When K2GeOS2 (#12) is calculated with r2SCAN+rVV10, the energy above hull is 18 meV/atom, the cohesive energy is 3.90 eV/atom and the density is 2.58 g/cm³.
When ErScS3 (Pnma) is calculated with DFT-r2SCAN (remark: 4f levels left out), the energy above hull is 16 meV/atom and the density is 4.89 g/cm³.
We ran r2SCAN+U on MnNpTiO6 (#163) and found that its energy above hull is 84 meV/atom, its density is 6.54 g/cm³ and its formation energy with spin-orbit coupling is -2.940 eV/atom.
When C14H32B2CoO18 (#2) is calculated with r2SCAN+rVV10, the energy above hull is 101 meV/atom, the cohesive energy is 4.58 eV/atom and the density is 1.67 g/cm³.
We ran r2SCAN+rVV10 on K8H3Br4Cl (#166) and found that its energy above hull is 28 meV/atom, its cohesive energy is 2.72 eV/atom and its density is 2.31 g/cm³.
When Hg2Zn2O2(SeO4)2·H2O (#57) is calculated with DFT-r2SCAN, the energy above hull is 0.0 meV/atom, the cohesive energy is 3.30 eV/atom, the density is 6.06 g/cm³ and the formation energy with spin-orbit coupling is -0.936 eV/atom.
When thulium nickelate (#14) is calculated with r2SCAN+U (remark: 4f levels left out), the energy above hull is 0.0 meV/atom, the density is 8.91 g/cm³ and the net moment without 4f moments is 1 μB per formula unit.
When Fr2RbMoF6 (#225) is calculated with r2SCAN+U, the energy above hull is 0.0 meV/atom, the density is 5.77 g/cm³ and the formation energy with spin-orbit coupling is -2.981 eV/atom.
We ran r2SCAN+rVV10 on GeP2Se6 (#146) and found that its energy above hull is 5 meV/atom, its cohesive energy is 3.17 eV/atom and its density is 4.53 g/cm³.
We ran r2SCAN+rVV10 on RbEuSb (#129) and found that its energy above hull is 20 meV/atom, its cohesive energy is 2.93 eV/atom, its density is 4.64 g/cm³ and its formation energy with spin-orbit coupling is -0.919 eV/atom.
We ran DFT-r2SCAN on CuSbOSe (Aem2) and found that its energy above hull is 73 meV/atom, its cohesive energy is 3.59 eV/atom, its density is 6.48 g/cm³ and its formation energy with spin-orbit coupling is -0.627 eV/atom.
We ran r2SCAN+rVV10 on Rb2TeSe2 (#36) and found that its energy above hull is 0.0 meV/atom, its cohesive energy is 2.91 eV/atom, its density is 4.40 g/cm³ and its formation energy with spin-orbit coupling is -0.990 eV/atom.
We ran r2SCAN+rVV10 on Tl2Ag2ZrSe4 (#12) and found that its energy above hull is 18 meV/atom, its cohesive energy is 3.82 eV/atom, its density is 7.66 g/cm³ and its formation energy with spin-orbit coupling is -0.695 eV/atom.
When TlPbF3 (#161) is calculated with DFT-r2SCAN, the energy above hull is 26 meV/atom, the cohesive energy is 3.77 eV/atom, the density is 7.86 g/cm³ and the formation energy with spin-orbit coupling is -2.153 eV/atom.
When α-cobalt metavanadate (#12) is calculated with r2SCAN+U, the energy above hull is 0.0 meV/atom and the density is 4.24 g/cm³.
We ran r2SCAN+U+rVV10 on CsCuCrCl6 (#5) and found that its energy above hull is 61 meV/atom and its density is 2.97 g/cm³.
When K2(O2)Cl (#139) is calculated with DFT-r2SCAN, the energy above hull is 43 meV/atom, the cohesive energy is 3.15 eV/atom and the density is 2.37 g/cm³.
We ran DFT-r2SCAN on KCu2TaS4 (#40) and found that its energy above hull is 0.0 meV/atom, its cohesive energy is 4.56 eV/atom, its density is 4.17 g/cm³ and its formation energy with spin-orbit coupling is -1.005 eV/atom.
We ran r2SCAN+rVV10 on HgSc2Se4 (#227) and found that its energy above hull is 11 meV/atom, its cohesive energy is 4.33 eV/atom, its density is 5.66 g/cm³ and its formation energy with spin-orbit coupling is -1.475 eV/atom.
We ran r2SCAN+rVV10 on Rb2CeAg2S4 (#12) and found that its energy above hull is 0.0 meV/atom, its cohesive energy is 4.05 eV/atom and its density is 4.77 g/cm³.
When CsAgPbF6 (#149) is calculated with DFT-r2SCAN, the energy above hull is 42 meV/atom, the cohesive energy is 3.46 eV/atom, the density is 4.60 g/cm³ and the formation energy with spin-orbit coupling is -2.129 eV/atom.
When Rb5KTe3 (#15) is calculated with r2SCAN+rVV10, the energy above hull is 18 meV/atom, the cohesive energy is 2.59 eV/atom, the density is 3.15 g/cm³ and the formation energy with spin-orbit coupling is -1.185 eV/atom.
When CaSe2O6 (#14) is calculated with DFT-r2SCAN, the energy above hull is 51 meV/atom, the cohesive energy is 4.08 eV/atom and the density is 3.24 g/cm³.
We ran DFT-r2SCAN on potassium dihydrogen phosphate (#14) and found that its energy above hull is 12 meV/atom, its cohesive energy is 4.49 eV/atom and its density is 2.35 g/cm³. Experimentally, KH2PO4 (phase not stated) has a density of 2.338 g/cm³ (tetragonal).
When RbH2AsO4 (Fdd2) is calculated with DFT-r2SCAN, the energy above hull is 0.0 meV/atom, the cohesive energy is 3.92 eV/atom and the density is 3.28 g/cm³. In the lab, RbH2AsO4 (I-42d) shows a density of 3.28 g/cm³ (single crystal).
We ran r2SCAN+U+rVV10 on KNaFeCl4 (#4) and found that its energy above hull is 67 meV/atom and its density is 2.39 g/cm³.
When CsAg3SeS (#156) is calculated with r2SCAN+rVV10, the energy above hull is 40 meV/atom, the cohesive energy is 3.16 eV/atom and the density is 5.21 g/cm³.
When C13H28N2O13 (#1) is calculated with r2SCAN+rVV10, the energy above hull is 182 meV/atom, the cohesive energy is 4.38 eV/atom and the density is 1.61 g/cm³.
When Li2Ba2PuO6 (#166) is calculated with DFT-r2SCAN, the energy above hull is 29 meV/atom, the cohesive energy is 5.23 eV/atom, the density is 6.48 g/cm³ and the formation energy with spin-orbit coupling is -2.763 eV/atom.
When Fr2CuTaS4 (#70) is calculated with r2SCAN+rVV10, the energy above hull is 0.0 meV/atom, the density is 5.48 g/cm³ and the formation energy with spin-orbit coupling is -1.279 eV/atom.
When Rb2NaNpO4 (#10) is calculated with r2SCAN+U, the energy above hull is 0.0 meV/atom and the density is 5.98 g/cm³.
We ran r2SCAN+rVV10 on Rb2Ag2ThS4 (#12) and found that its energy above hull is 0.0 meV/atom, its cohesive energy is 4.34 eV/atom, its density is 5.31 g/cm³ and its formation energy with spin-orbit coupling is -1.378 eV/atom.